InRh<sub>2</sub>Sc (Fm-3m, #225) | MACE-MPA-0 (machine-learned potential) | lowest zone-center optical phonon frequency (negative if imaginary): 153.7 cm^-1
Zn<sub>2</sub>BaRb<sub>2</sub>O<sub>4</sub> (C2/m, #12) | r2SCAN | average Bader volume of Rb: 27.1 Å3 | average Bader volume of Ba: 23.6 Å3 | average Bader volume of Zn: 13.3 Å3 | average Bader volume of O: 16.8 Å3
amorphous Ge8Se52Te40 | r2SCAN+rVV10 (remark: a learned potential made the glass; this method failed its lab check; its conductivities tend to be low) | thermal conductivity at 300 K from Allen-Feldman theory: 0.133 W/(m K) | thermal diffusivity α at 300 K: 0.110 mm²/s
AlAgZr<sub>2</sub> (I4/mmm, #139) | r2SCAN | C<sub>abs</sub>/V of a small sphere in water (400–700 nm): 17 μm²/μm³ | C<sub>abs</sub>/V of a small sphere in water (700–1350 nm): 7.1 μm²/μm³
Pt<sub>4</sub>RhCa<sub>2</sub>Ge<sub>3</sub> (P-4m2, #115) | r2SCAN | resistivity–mean free path product along the worst axis: 43.5 ×10⁻¹⁶ Ω m²
Ba3BiP (P21/c) | r2SCAN+rVV10 | 3p-projected electron count per P site in the occupied bands: 5.0 | P 3p-band center vs. VBM (occupied states): -0.86 eV
MnTl<sub>2</sub>KBr<sub>6</sub> (P-1, #2) | r2SCAN + SOC | magnetic anisotropy constant K: 0.19 MJ/m³ | magnetocrystalline anisotropy (MCA): 0.38 meV per magnetic atom | spin magnetization: 0.14 T
CuSc<sub>2</sub>B<sub>6</sub> (Pbam, #55) | r2SCAN | unscreened free-electron (Drude) plasma energy: 3.17 eV | minimum principal-axis bare plasma energy ħω_p,min: 2.10 eV | position of the lowest plasmon resonance: 20.07 eV | solar absorptance of an opaque sample: 50 % | visible light transmittance of a 10 nm film: 33 % | width of the photon-energy range with hyperbolic dispersion: 0.00 eV
VNbTa<sub>10</sub> (C2/m, #12) | PBEsol | DOS near E<sub>F</sub> (about ±0.4 eV): 1.358 states/eV per atom | polycrystalline shear modulus in the Voigt-Reuss-Hill approximation: 62.82 GPa | VRH Young's modulus: 170.9 GPa | Poisson's ratio (Voigt–Reuss–Hill average): 0.361 | polycrystalline P-wave velocity: 4.290 km/s | transverse elastic wave velocity in the polycrystal: 2.003 km/s
VPt<sub>2</sub>S<sub>6</sub> (P-1, #2) | r2SCAN+rVV10 shifted to the HSE06 gap | long-wavelength index of refraction: 3.58 | ion-clamped dielectric constant: 12.8 | real part of the complex refractive index at 589 nm: 3.98 | birefringence Δn at long wavelengths: 1.045 | double refraction for 589 nm light: 1.111 | direct absorption onset at α = 1 μm⁻¹: 0.98 eV
MgCa<sub>4</sub>Sr (Pmma, #51) | r2SCAN | magnetic moment on the magnesium atom: -0.10 μ_B
barytocalcite Ba<sub>0.5</sub>Ca<sub>0.5</sub>CO<sub>3</sub>, Li<sub>Ca</sub> defect | r2SCAN with HSE06 band edges (remark: further charges may be stable) | number of unpaired electrons per defect of charge 0: 1 | number of unpaired electrons per defect of charge -1: 0.00
W<sub>2</sub>TiO<sub>8</sub> (P-3m1, #164) | r2SCAN+D3(BJ) (remark: without LO-TO splitting) | highest phonon wavenumber at q = 0 (without LO–TO splitting): 1064 cm^-1
RhAgLi<sub>2</sub>Br<sub>6</sub> (R3, #146) | r2SCAN | hole effective mass in the ab plane: 5.7 m0 | hole mass parallel to the c-axis: 9.6 m0
Pb(001) on LiNbO<sub>3</sub>(11−20) | r2SCAN+rVV10 with HSE06 band edges | Schottky barrier Φ<sub>n</sub>: 0.68 eV
CrAlGaF<sub>6</sub> (C2, #5) | r2SCAN+U and HSE06 | single-crystal elastic constant C46: -3.2 GPa
a-Sn<sub>0.36</sub>Zr<sub>0.26</sub>Mg<sub>0.2</sub>Ga<sub>0.18</sub>O<sub>1.71</sub> | r2SCAN+rVV10 (remark: a learned potential made the glass) | harmonic specific heat at 100 K: 0.180 J g⁻¹ K⁻¹ | harmonic specific heat at 150 K: 0.279 J g⁻¹ K⁻¹ | harmonic specific heat at 200 K: 0.357 J g⁻¹ K⁻¹ | harmonic specific heat at 250 K: 0.415 J g⁻¹ K⁻¹ | harmonic specific heat at 300 K: 0.457 J g⁻¹ K⁻¹ | harmonic specific heat at 400 K: 0.511 J g⁻¹ K⁻¹
ZnMg<sub>2</sub>As<sub>2</sub> (P3m1, #156) | HSE06 | ion-clamped dielectric constant: 10.7 | optical refractive index: 3.27 | linear birefringence: 0.087 | below-bandgap Fresnel reflectance: 0.283 | α<sub>e</sub>: 18.2 Å³ per formula unit
La2SnO (P4/nmm) | r2SCAN+rVV10 | nearest-neighbour La–O distance: 2.38 angstrom | nearest-neighbour La–Sn distance: 3.39 angstrom
SrNi5Ge3 (Cmcm) | r2SCAN | plasma frequency ω<sub>p</sub>: 2.88 eV | RMS Fermi velocity: 3.11 ×10⁵ m/s | resistivity–mean free path product (ρλ): 19.8 ×10⁻¹⁶ Ω m² | minimum unscreened plasma frequency: 2.51 eV | largest intraband plasma frequency: 3.33 eV | best-axis ρλ: 15.6 ×10⁻¹⁶ Ω m²
Mn<sub>2</sub>ZnF<sub>6</sub>(001) slab (P4<sub>2</sub>/mnm, #136), top layer ZnF<sub>2</sub>, then MnF<sub>2</sub> and, on the other side, top layer MnF<sub>2</sub>, then MnF<sub>2</sub> | r2SCAN+U | surface energy averaged over both terminations: 0.76 J/m² | E<sub>CBM</sub> − E<sub>SS</sub> (lowest unoccupied surface state): 0.33 eV | mean tensile surface stress τ (in-plane average): 0.3 N/m
URa<sub>2</sub>S<sub>6</sub> (P4<sub>2</sub>/nmc, #137) | r2SCAN+rVV10 | electron band mass: 7.10 m0
InPd4Sb3 (Imm2), (010) surface, 16.8 Å film | MACE-MPA-0 (machine-learned potential) | surface energy σ: 0.90 J/m²
Sn<sub>2</sub>CaSr<sub>2</sub> (C2/m, #12) | r2SCAN | atomic volume: 35.7 Å³/atom
MnYB<sub>2</sub> (Pnma, #62), double counting: fixed, bands: r2scan, kelvin: 600 | r2SCAN+DMFT at 600 K with a fixed double counting, paramagnetic | DMFT spectral gap in the paramagnetic state: 0.0 eV | long-time local moment from DMFT: 1.03 μ_B | largest equal-time local moment ⟨m_z²⟩^(1/2) from dynamical mean-field theory (DMFT): 2.26 μ_B
AuCd-type PtMo | r2SCAN | a-axis plasma energy: 5.4 eV | Drude plasma frequency along b: 6.4 eV | ω<sub>p</sub> (E ∥ c): 3.6 eV
R-3m SrSn2As2(0001) on R3m ZrCl2(0001) | r2SCAN+rVV10 | closest atomic contact across the interface: 3.57 angstrom | interface dipole barrier: 0.22 eV
ordered ZrGa<sub>1.5</sub>Al<sub>1.5</sub> (Pmmm, #47) | r2SCAN | single-crystal elastic constant C11: 181 GPa | single-crystal elastic constant C12: 80.3 GPa | single-crystal elastic constant C13: 78.9 GPa | single-crystal elastic constant C22: 172 GPa | single-crystal elastic constant C23: 75.4 GPa | single-crystal elastic constant C33: 141 GPa
GaKSe<sub>2</sub> (C2/c, #15) | r2SCAN+rVV10 | mean net atomic charge of K from Bader analysis: 0.83 e | mean net atomic charge of Ga from Bader analysis: 1.09 e | mean net atomic charge of Se from Bader analysis: -0.96 e
Ca<sub>2</sub>Al<sub>2</sub>O<sub>5</sub> (dicalcium aluminate) (Ima2, #46), O<sub>i</sub> defect | r2SCAN with HSE06 band edges (remark: further charges may be stable) | zero-phonon line (ZPL) for electron capture at q = -1: 3.79 eV | relaxation energy E<sub>rel</sub> (electron capture, initial charge -1): 1.15 eV | mean phonon energy E<sub>ph</sub> for capture of an electron by the -1 charge state: 67 meV | HR factor S, lower limit (e⁻ capture, charge state -1): 17.2 | classical barrier height E<sub>b</sub> for radiationless electron capture at defect charge -1: 1.52 eV | PL band maximum ħω_max for radiative capture of a CBM electron in charge state -1: 2.64 eV
RuTi<sub>2</sub>PbO<sub>6</sub> (Fm-3m, #225), at p = 8 GPa | LDA | DOS near E<sub>F</sub> (about ±0.2 eV): 0.402 states/eV per atom | degree of spin polarisation around E<sub>F</sub>: -99.85 % | largest single-site spin moment (m<sub>max</sub>): 3.062 μ_B
Zr2Pt2Zn3 (C2/m) | r2SCAN | Zr-site V<sub>zz</sub>: -3.50 ×10²¹ V/m² | quadrupole asymmetry parameter for zirconium: 0.03 | Zr quadrupolar coupling magnitude: 14.9 MHz | highest-frequency Zr NQR line: 4.47 MHz